Crystal & Symmetry & Functional & Result \\
\hline
RhPd₈ & I4/mmm, no. 139 & SevenNet-l3i5 (machine-learned potential) & unit cell volume 275.3 Å³; number of formula units Z 2; volume per atom 15.29 Å³ \\
Cs2TiTeS2 & Cmcm & r2SCAN & unit cell volume (24 atoms) 824.9 Å³ \\
Ti₂WHf₃ & P4/mmm, no. 123 & HSEsol & unit cell volume (6 atoms) 114.9 Å³ \\
CdMg3STe3 & R3m & HSE06 & unit cell volume (hexagonal axes, 24 atoms) 746.2 Å³ \\
Pb₃Hf₂S₇ & I4/mmm, no. 139 & HSE06 & unit cell volume (Z = 2) 591.3 Å³ \\
Y₂AgSi₃ & Fmmm, no. 69 & r2SCAN & unit cell volume 953.3 Å³; number of formula units Z 8 \\
tantalum mononitride & P6₃/mmc, no. 194 & PBEsol & unit cell volume (Z = 2) 42.40 Å³; volume per atom 10.60 Å³ \\
cerium tetraboride & P4/mbm, no. 127 & AM05 & unit cell volume 204.8 Å³; number of formula units Z 4 \\